When ordered Mg₀.₂₅Cd₀.₅Hg₀.₂₅S [I-42m, no. 121] is calculated with r2SCAN+D4, the mean electron mass is 0.18 electron masses.
We ran DFT (PBEsol) on Li substituting for Ga in MgLa2Ga2 [P4/mbm] (1 in 12) and found that its substitution energy is 1.25 eV.
When Al₃Cu₂NiTiHf₂ [Amm2, no. 38] is calculated with DFT (r2SCAN), the field gradient Vzz (Hf) is -15.7 ×10²¹ V/m², the field gradient's asymmetry (Hf) is 0.59, the quadrupole coupling size (Hf) is 1281 MHz, the highest NQR line (Hf) is 264 MHz, the field gradient Vzz (Ti) is -3.60 ×10²¹ V/m² and the field gradient's asymmetry (Ti) is 0.48.
When strontium hexafluorozirconate [Cmme, no. 67] is calculated with HSE06+BSE, the binding energy of the lowest direct exciton is 2.370 eV, the energy of the lowest bright exciton is 6.766 eV and the refractive index at 589 nm with excitons is 1.620.
We ran DFT (r2SCAN) on IrMgSc [P-62m, no. 189] and found that its interband ε2 (3 eV) is 16 and its interband ε2 (5 eV) is 6.7.
We ran DFT (r2SCAN) on MnCaOSe [Cmc2₁, no. 36] and found that its rms displacement at 298 K (Ca, a) is 0.092 Å, its rms displacement at 298 K (Ca, b) is 0.107 Å, its rms displacement at 298 K (Ca, c) is 0.096 Å, its rms displacement at 298 K (Mn, a) is 0.109 Å, its rms displacement at 298 K (Mn, b) is 0.108 Å and its rms displacement at 298 K (Mn, c) is 0.109 Å.
When the (101) surface plane of paraelectric strontium bismuth tantalate [I4/mmm, no. 139] (outermost layer a half-occupied layer of O, subsurface Bi, from the bulk band edges) is calculated with DFT (r2SCAN), the surface ionization energy is 6.25 eV.
We ran DFT (r2SCAN) on C15 HfZn2 [Fd-3m] and found that its elastic constant (C11) is 219 GPa, its elastic constant (C12) is 74.0 GPa and its elastic constant (C44) is 80.1 GPa.
We ran r2SCAN+SOC on the (100) surface plane of MoV₂Nb₈ [C2/m, no. 12] (22.6 Å film) and found that its work function is 4.00 eV.
When GaInLaCa [F-43m, no. 216] is calculated with DFT (r2SCAN), the mean Bader basin volume (Ca) is 15.2 Å³, the mean Bader basin volume (La) is 25.9 Å³, the mean Bader basin volume (In) is 37.1 Å³ and the mean Bader basin volume (Ga) is 33.2 Å³.
We ran DFT (r2SCAN) on B11 AuTi (+0.8% uniaxial strain along [001]) and found that its density of states within about 0.2 eV of the Fermi level is 0.489 states/eV per atom, its mean Fermi velocity is 4.261 10⁵ m/s, its energy relative to the unstrained cell is 0.268 meV/atom and its uniaxial stress, positive in tension is 0.793 GPa.
When melt-quenched amorphous Hf₀.₈Lu₀.₂O₀.₇₆N₀.₇₆ is calculated with r2SCAN+rVV10 (remark: a learned potential made the glass), the mean Born charge (Hf) is 4.76 e, the mean Born charge (Lu) is 3.83 e, the mean Born charge (N) is -3.31 e and the mean Born charge (O) is -2.71 e.
We ran r2SCAN with HSE06 band edges on a missing Ge atom in titanite-type CaGe₂O₅ [C2/c, no. 15] (site 4e at 0 0.69 0.25) and found that its emission width at 300 K (electron capture at charge +1) is 0.75 eV.
When Ba3Ga2Ge4O14 [P321] is calculated with DFT (r2SCAN), the electrons per atom (filled shells, Ge 4s) is 0.6, the band centre from the valence band top (filled shells, Ge 4s) is -7.83 eV, the electrons per atom (filled shells, Ge 4p) is 1.0, the band centre from the valence band top (filled shells, Ge 4p) is -4.66 eV, the electrons per atom (filled shells, O 2p) is 5.1 and the band centre from the valence band top (filled shells, O 2p) is -2.58 eV.
We ran r2SCAN with spin–orbit coupling on gallium phosphide [P4₂/mnm, no. 136] and found that its valence spin splitting is 0.00 meV, its valence spin splitting coefficient α is 0.00 eV Å, its conduction spin splitting is 0.00 meV and its conduction spin splitting coefficient α is 0.00 eV Å.
We ran r2SCAN with spin–orbit coupling on SnTl₃K₃O₈ [R-3m, no. 166] and found that its valence spin splitting is 0.00 meV, its valence spin splitting coefficient α is 0.00 eV Å, its conduction spin splitting is 0.00 meV and its conduction spin splitting coefficient α is 0.00 eV Å.
We ran SCAN on Ga₂Pt₃Sr [P6/mmm, no. 191] and found that its volume is 17.8 Å³ per atom.
We ran DFT (r2SCAN) on La3Ir2In3 [P-62m] and found that its quadrupole coupling size (In) is 138 MHz and its highest NQR line (In) is 22.6 MHz.
When Sr2CaGeO [P4/mmm] is calculated with r2SCANh, the volume is 24.0 Å³ per atom.
When C₁₁H₁₅NO₇S₂V [P-1, no. 2] is calculated with r2SCAN+rVV10, the energy above hull is 201 meV/atom, the cohesive energy is 4.73 eV/atom and the density is 1.76 g/cm³.
When SmZnTl [P63/mmc] is calculated with DFT (r2SCAN), the colour CIELAB (L*) is 74, the colour CIELAB (a*) is 4, the colour CIELAB (b*) is 1 and the colour CIELAB (C*) is 4.
We ran r2SCAN with HSE06 band edges on a substitutional vanadium impurity at the Mg site in MgNa₆S₄ [P6₃mc, no. 186] (in the growth that favours it most) and found that its formation energy with Fermi level in mid gap is 0.13 eV.
When a substitutional F impurity at the S site in 2H-tungsten disulfide [P6₃/mmc, no. 194] is calculated with r2SCAN+rVV10 with HSE06 band edges, the zero phonon line (electron capture at charge +1) is 0.81 eV, the relaxation energy (electron capture at charge +1) is 0.39 eV, the mean phonon energy (electron capture at charge +1) is 25 meV, the lower bound on the Huang Rhys factor (electron capture at charge +1) is 15.5, the classical barrier to nonradiative capture (electron capture at charge +1) is 0.12 eV and the emission peak if radiative (electron capture at charge +1) is 0.43 eV.
We ran r2SCAN+rVV10 with HSE06 band edges on a substitutional Ni impurity at the Mo site in ordered MoSe₀.₅S₁.₅ [P3m1, no. 156] (site 1b at 1/3 2/3 0.49, in the growth that favours it most) and found that its formation energy with Fermi level at valence band top (charge +2) is 3.19 eV, its formation energy with Fermi level at valence band top (charge +1) is 2.68 eV, its formation energy with Fermi level at valence band top (charge 0) is 2.84 eV, its formation energy with Fermi level at valence band top (charge -1) is 3.56 eV and its formation energy with Fermi level at valence band top (charge -2) is 4.74 eV.
We ran DFT (r2SCAN) on Al₅CoCr [P4/mmm, no. 123] and found that its mean Bader basin volume (Cr) is 14.4 Å³, its mean Bader basin volume (Co) is 29.0 Å³ and its mean Bader basin volume (Al) is 12.1 Å³.
When Sr2Pb2GdCu3O8 [P4/mmm] is calculated with r2SCAN shifted to the HSE06 gap, the computed onset above band gap is 0.03 eV, the onset of direct absorption at 10 per μm is 2.92 eV, the direct absorption at 589 nm is 0.00 per μm and the efficiency of an ideal solar cell 0.5 μm thick by direct absorption is 15.1 %.
When HfLaNO₂ [Pmma, no. 51] is calculated with DFT (r2SCAN), the energy of formation is -3.10 eV per atom.
When Sn on In's site next to W on In's site in InGaZnO4 [P2/m] (an ordered alloy) is calculated with PBE0, the binding energy (positive if they attract) (Sn_In(+1) + W_In(+2) → Sn_In–W_In(+3)) is -0.69 eV and the binding energy (positive if they attract) (Sn_In(+1) + W_In(+1) → Sn_In–W_In(+2)) is -0.37 eV.
We ran r2SCAN with HSE06 band edges on a substitutional Ge impurity at the B site in cadmium pyroborate [P-1, no. 2] (site 2i at 0.33 0.33 0.66) and found that its zero phonon line (hole capture at charge -1) is 2.85 eV, its relaxation energy (hole capture at charge -1) is 1.08 eV, its mean phonon energy (hole capture at charge -1) is 67 meV, its lower bound on the Huang Rhys factor (hole capture at charge -1) is 16.1 and its emission peak if radiative (hole capture at charge -1) is 1.78 eV.
When C₄H₆CuO₆ [P2₁/c, no. 14] is calculated with hybrid DFT (HSE06), the computed band gap is 4.38 eV.
When antimony sulfide [P-1, no. 2] is calculated with r2SCAN+rVV10, the energy above hull is 39 meV/atom, the cohesive energy is 3.24 eV/atom, the density is 4.03 g/cm³ and the formation energy with spin-orbit coupling is -0.272 eV/atom. When Sb2S3 (Pnma) is measured, the cohesive energy is 3.12 eV per atom (heats of formation) and the density is 4.6 g/cm³ (293 K). When Sb2S3 (amorphous) is measured, the formation enthalpy is -147.3 kJ/mol (298 K, orange).
We ran r2SCAN with HSE06 band edges on a substitutional Al impurity at the Mg site in TiMg₃BaN₄ [Cm, no. 8] (site 2a at 0.65 0 0.83, in the growth that favours it most) (remark: further charges may be stable) and found that its formation energy with Fermi level in mid gap is -0.32 eV.